{"formula": "As1 Nb2 Ni1", "sg": "P21/m, #11", "xc": "DFT (r2SCAN)", "ρ_ph(300 K) along the most conductive axis [micro-ohm cm]": 39.59}
{"formula": "Mo4 N3", "sg": "Imm2, #44", "xc": "DFT (r2SCAN)", "ρ_ph(300 K) along the most conductive axis [micro-ohm cm]": 38.97}
{"formula": "Co2Pt", "sg": "Cmcm", "xc": "DFT (PBEsol)", "ρ_ph(300 K) along the most conductive axis [micro-ohm cm]": 3.36, "mean current spin polarization ⟨P⟩ (e-ph scattering only) [%]": 86, "magnitude of the mean spin polarization P of the phonon-limited conductivity [%]": 86, "maximum current spin polarization in any direction (electron–phonon scattering only) [%]": 91}
{"formula": "B2 Dy1 Ni2", "sg": "C2/c, #15", "xc": "DFT (r2SCAN)", "ρ_ph(300 K) along the most conductive axis [micro-ohm cm]": 33.50}
{"formula": "DyAl", "sg": "Pm-3m", "xc": "DFT (PBEsol)", "ρ_ph(300 K) along the most conductive axis [micro-ohm cm]": 22.02, "ratio of the largest to the smallest principal resistivity": 1.00, "Ziman resistivity ρ_e-ph at T = 77 K [micro-ohm cm]": 4.26, "temperature coefficient of the phonon-limited resistivity at 300 K [% per K]": 0.353, "τ_Drude(300 K) [fs]": 15.4, "DFT-PBEsol intraband plasma frequency [eV]": 3.80}